Calculated properties

Task: estimate the DFT (r2SCAN) result for the (1 0 1) face of Sc3Te2Se2 (C2/m, monoclinic).
Answer: surface energy per unit area 0.32 J/m²

Task: estimate the r2SCAN shifted to the HSE06 gap result for Ni3V2S8 (Pbam).
Answer: calculated E_onset − E_g 0.15 eV, absorption threshold for vertical transitions at α = 10 μm⁻¹ 1.05 eV, linear absorption coefficient (direct transitions, 589 nm) 33 per μm and ideal solar cell efficiency η (thickness L = 0.5 μm, direct absorption) 25.2 %

Q: What does DFT (r2SCAN) give for LaYZr2 intermetallic (P4mm, tetragonal)?
A: The K is 35.3 GPa.

Q: What does r2SCAN+rVV10 give for a FePt(001) [P4/mmm]/NbAs(001) [I4_1md] stack?
A: The shortest distance across the interface is 2.53 angstrom.

Task: estimate the r2SCAN+U result for BaYCo2O5 (P1).
Answer: volume magnetization μ_0M 0.062 T and spin polarization at E_F 1 %

Task: estimate the r2SCAN+U result for BaZnMn2F8 (barium zinc manganese fluoride) (P2/m, monoclinic).
Answer: elastic constant C44 13.0 GPa, elastic constant C55 50.5 GPa, elastic constant C66 16.2 GPa, elastic constant C15 7.8 GPa, elastic constant C25 15.5 GPa and elastic constant C35 13.4 GPa

Q: What does DFT (r2SCAN) give for BiPtF7 (P21/c)?
A: The incompressibility is 48 GPa.

Q: What does r2SCAN with HSE06 band edges give for oxygen on the phosphorus site in Be2Ge2As3P (C2, monoclinic) (optimal growth conditions for forming the defect)?
A: The formation energy with the Fermi level at midgap is 3.67 eV.

Q: What does DFT (r2SCAN) give for stannite copper cadmium germanium sulfide?
A: The pressure shift rate of the highest-frequency vibrational mode is 7.3 cm-1/GPa, the mode Grüneisen parameter γ(ω_max) is 1.51, the minimum mode Grüneisen parameter for frequencies at or above 50 cm-1 is -1.6 and the incompressibility is 77 GPa.

Q: What does PBEsol+DMFT give for Ca2Mn3NiAs4 (calcium manganese nickel arsenide) (P-4m2, tetragonal)?
A: The largest long-lived d-shell local moment in the paramagnetic state is 3.622 μ_B and the maximum instantaneous local moment of a d shell is 3.741 μ_B.

Task: estimate the hybrid DFT (HSE06) result for the (101) surface of AgTlI2 (I4/mcm) (11.1 Å film).
Answer: nearest-neighbor distance averaged over all atoms 2.960 angstrom, slab thickness d between the centres of the outermost atoms 9.712 angstrom and minimum interatomic distance 2.726 angstrom

Q: What does TASK give for Cu3Sc3SiSe8 (P-4, tetragonal) (ε_biax = -3.6% in the (001) plane)?
A: The calculated smallest direct gap is 2.003 eV.

Q: What does DFT (r2SCAN) give for CsLiN2H4S2O6 (P-1, triclinic)?
A: The vibrational free energy at 50 K is 148 meV/atom, the vibrational free energy at 100 K is 146 meV/atom, the vibrational free energy at 200 K is 135 meV/atom, the vibrational free energy at 298 K is 120 meV/atom, the vibrational free energy at 600 K is 45 meV/atom and the vibrational free energy at 1000 K is -100 meV/atom.

Task: estimate the DFT (r2SCAN) result for Cd2OSe (I-42d, tetragonal).
Answer: principal EFG component V_zz at the Se site -6.78 ×10²¹ V/m² and Se quadrupolar asymmetry parameter η_Q 0.00

Task: estimate the MACE-MPA-0 (machine-learned potential) result for La3P2S (Immm, orthorhombic) (remark: without LO-TO splitting).
Answer: highest Γ-point phonon frequency 246 cm^-1

Task: estimate the DFT (r2SCAN) result for HfNb6Sn6 intermetallic (P6/mmm, hexagonal).
Answer: calculated VBM–CBM gap 0.00 eV

Q: What does DFT (r2SCAN) give for In2BiTe (indium bismuth telluride) (R-3m, rhombohedral)?
A: The rigidity modulus is 20 GPa and the Young's modulus is 52 GPa.

Task: estimate the DFT (r2SCAN) result for TaNi3S4 (tantalum nickel sulfide) (P-43m, cubic).
Answer: S quadrupolar asymmetry parameter η_Q 0.00, S NQCC (absolute value) 11.0 MHz and highest NQR transition frequency for S 5.48 MHz

Task: estimate the DFT (r2SCAN) result for LiEuYSe3 (lithium europium yttrium selenide) (C2/m, monoclinic).
Answer: formation energy per atom -2.07 eV/atom

Q: What does SevenNet-l3i5 (machine-learned potential) give for phosphorus on the nitrogen site (site 1 of 3) in Al5BN3As3 (P3m1, trigonal) (site fraction 1/12) (remark: doubtful: it relaxed to a cell whose proportions differ from the given one's by over 8%)?
A: The energy of substitution is 1.26 eV.

Q: What does AM05 give for Cu2InGaSe2S2 (Fmm2, orthorhombic) (remark: doubtful: it includes the strain energy of another functional's geometry)?
A: The formation energy per atom is -0.46 eV/atom.

Task: estimate the r2SCAN+rVV10 result for Fm-3m Au(111) on P-3m1 BaMg2Bi2(0001) (remark: this method failed a lab check: work of separation).
Answer: work of interfacial separation 1.39 J/m²

Task: estimate the r2SCAN+rVV10 result for C11H20N2O3 (P1).
Answer: ΔE(VB1–VB2) 0.22 eV

Q: What does HSE06+D3 give for Sb3PTe6 (P21/m)?
A: The magnetic moment per atom is 0.00 μB/atom.